| formula | space group | system | theory | remark | result |
|---|---|---|---|---|---|
| LiHgN | F-43m | - | B3LYP | doubtful: the k-mesh, or the interpolation on it, may be too coarse | calculated band-gap energy 0.41 eV |
| BeLi6O4 | P63mc, #186 | - | HSE | - | calculated band-gap energy 6.79 eV |
| CdMgSSe | P3m1, #156 | - | GGA-PBEsol | - | static dielectric constant κ 8.5 |
| KBBF (Be2KBO3F2) | - | -2.25% (0001) biaxial strain | GGA-PBE | - | static dielectric constant κ 5.3 |